Computed values

Within DFT-r2SCAN, Ge2WO5 (space group No. 4) is found to have a magnetic moment of 0.00 μB/formula unit.
Within DFT-r2SCAN, Nb2O2F3 (space group No. 15) (remark: the magnetic order is undecided) is found to have a net magnetic moment of 0.00 μB/formula unit.
Within r2SCAN+U, FeAmTeO6 (space group P-31c) is found to have a total moment μ_tot of 1.00 μB per formula unit.
Within DFT-r2SCAN, marcasite-type ruthenium diantimonide (space group No. 58) is found to have a net moment per formula unit of 0.00 μB.
Within DFT-r2SCAN, CeRuC2 (space group No. 38) is found to have a total spin moment of 0.00 μB/formula unit.
Within r2SCAN+U+rVV10, MnBr2 (manganese(II) bromide) (space group No. 12) is found to have a magnetic moment of 1.67 μB per formula unit.
NaAgBi2Te4 (space group P2/m) was studied in r2SCAN+rVV10, where its total magnetic moment per formula unit equals 0.00 μB.
Within DFT-HSE06, GdSnO (space group No. 129) (remark: other calculations of this phase find no net moment) is found to have a net magnetic moment of 7.03 μB/formula unit.
Within DFT-r2SCAN, YMnNi2Ge2 (space group No. 164) is found to have a total spin moment per formula unit of 0.00 μB.
Sr2Pr3Nb3O14 (space group C2) was studied in DFT-r2SCAN (remark: 4f moments left out), where its total spin moment equals 0.00 μB per formula unit.
Within r2SCAN+U, NiO (space group Fm-3m) (remark: in its own antiferromagnetic order) is found to have a total magnetic moment of 0.00 μB per formula unit.
Pd2Pb2As (space group No. 36) was studied in r2SCAN+rVV10, where its total magnetic moment equals 0.00 μB/formula unit.